Simulation summary

[r²SCAN+rVV10] C10H10N2O8 [P-1, triclinic]: calculated minimum vertical gap between the valence and conduction bands = 2.66 eV
[r²SCAN+rVV10] Rb3TlTh2Se6 [C2/m, monoclinic]: energy above the ground-state hull = 24 meV/atom, energy of cohesion = 4.48 eV/atom, density ρ = 5.73 g/cm^3, spin-orbit-corrected formation energy per atom = -1.651 eV/atom
[DFT (r2SCAN)] CaY2Sn9 [P4/mmm]: orbital-resolved DOS at EF for Ca 3d (eV⁻¹ per Ca atom) = 0.27, orbital-resolved DOS at EF for Y 4d (eV⁻¹ per Y atom) = 0.60, orbital-resolved DOS at EF for Sn 5s (eV⁻¹ per Sn atom) = 0.096, orbital-resolved DOS at EF for Sn 5p (eV⁻¹ per Sn atom) = 0.42
[hybrid DFT (HSE06)] glassy Al–Hf–O (25 at.% Al, 12.5 at.% Hf and 62.5 at.% O), Ce_{Hf} center, mean over sites (remark: this method failed its lab check; a learned potential made the glass): transition level ε(0/+) measured from the VBM = 0.64 eV, transition level ε(0/+) measured down from the CBM = 5.09 eV, transition level ε(−/0) measured from the VBM = 3.15 eV, transition level ε(−/0) measured down from the CBM = 2.58 eV
[HSE06 + spin-orbit coupling] anti-Ruddlesden–Popper Ca4As2O, valence-band holes: (S²σ/τ)_max at T = 300 K = 5.4 ×10¹⁰ W/(m K² s), (S²σ/τ)_max at T = 600 K = 17 ×10¹⁰ W/(m K² s), (S²σ/τ)_max at T = 900 K = 33 ×10¹⁰ W/(m K² s)
[r²SCAN, from the Fermi surface] cubic TiAl3: mean plasma frequency = 6.05 eV
[hybrid DFT (HSE06)] K3Mn2Cl2F5 [I4/mmm, tetragonal]: calculated band gap Eg = 5.44 eV
[AMSET (on HSE06's bands)] SiSe [P2_1/c, monoclinic], wavelength: 800, thickness: 600, diameter: 5, bias: 1.2, gap: HSE06, bands: hse06: μe in the photodiode = 57.0 cm2/V·s, mobility μp of holes in the photodiode material = 30.1 cm2/V·s
[DFT (r2SCAN)] La2ZnTi2O8 [P-4m2, tetragonal], at 600 K: lattice contribution to the thermal conductivity along a within one grain of size 100 nm = 3.4 W/m·K, b-axis κph within one 100 nm crystallite = 3.4 W/m·K, lattice thermal conductivity along the c axis within a single 100 nm grain = 1.6 W/m·K
[r²SCAN+rVV10] SnH6C2OSF2 [P-1]: Vzz(S) = -20.9 ×10²¹ V/m², EFG asymmetry (S) = 0.45, magnitude of e²qQ/h at the S site = 35.0 MHz, highest zero-field quadrupole resonance frequency of the S nuclei = 18.1 MHz
[DFT (r2SCAN)] ZrTi4Co [P4/mmm, tetragonal]: V/N = 16.8 Å³/atom
[r²SCAN+U] PaHfMoO6 [P-31c]: hole effective mass in the ab plane = 3.3 m₀
[r²SCAN+rVV10] TiVSe2I2 [Imm2, orthorhombic]: mean net atomic charge of Ti from Bader analysis = 1.59 e, mean net atomic charge of V from Bader analysis = 1.31 e, mean net atomic charge of Se from Bader analysis = -0.92 e, mean net atomic charge of I from Bader analysis = -0.53 e
[DFT-PBEsol] Ta4ZnGeC2 [P-6m2]: mean density of states in a window of roughly ±0.2 eV centred on EF = 0.412 states/eV per atom, Hill shear modulus = 107.8 GPa, Young's modulus E in the Hill approximation = 275.1 GPa, elastic stiffness coefficient c11 = 332.4 GPa, elastic stiffness coefficient c12 = 130.6 GPa, elastic stiffness coefficient c13 = 158.5 GPa
[MACE-MPA-0 (machine-learned potential)] Cd2Sn5S7 [R3m, rhombohedral]: V/N = 32.3 Å³/atom
[r²SCAN+rVV10] RhTe (10-10) [P6_3/mmc] on top of PbSe (100) [Fm-3m]: shortest interatomic distance across the interface = 3.23 Å, interface dipole barrier = 0.21 eV
[DFT (r2SCAN)] BaLa5Ga3 [Amm2]: V/N = 32.1 Å³/atom
[DFT (r2SCAN)] antiperovskite Ti3InN, neutral v_{In} center, In-rich: E_f (unrelaxed) = 3.18 eV
[r²SCAN+rVV10 shifted to the HSE06 gap] C24H26Cr [P-1]: 589 nm refractive index along an indicatrix axis inclined at 25° to a = 1.65, n (λ = 589 nm, E at 37° to b) = 1.87, n (λ = 589 nm, E at 53° to b) = 2.31
[DFT-PBEsol] CaMgIn [P4/nmm, tetragonal], at 4 GPa (remark: without LO-TO splitting): highest Γ-point phonon frequency = 270 1/cm
[r²SCAN+rVV10] In2TeS2 [I4_1md, tetragonal]: E(VB) − E(VB−1) = 0.00 eV
[PBE0] monoclinic ZrO2, Ti_{Zr}-N_{O} associate (remark: the host may rearrange around N_O(+3)): E_bind for N_{O}^{•••} + Ti_{Zr}^{×} ⇌ (N_{O}-Ti_{Zr})^{•••} (energy cost of separating the pair) = 1.30 eV
[r²SCAN, harmonic] B6AsP5 [C222, orthorhombic]: lowest zone-center optical phonon frequency from r2SCAN (imaginary modes shown as negative) = 230 1/cm, highest Γ-point phonon frequency without LO-TO splitting (r2SCAN) = 808 1/cm, minimum r2SCAN phonon frequency at cell-doubling zone-boundary points (negative if imaginary) = 149 1/cm, frequency of the leading phonon instability in r²SCAN (negative, 0 if no mode is unstable) = 0 1/cm, max. phonon freq. (r2SCAN) = 813 1/cm, average phonon frequency ⟨ω⟩ calculated with r2SCAN = 532 1/cm
[DFT (r2SCAN)] YThO2N [P3m1]: magnetic moment per atom = 0.00 μB per atom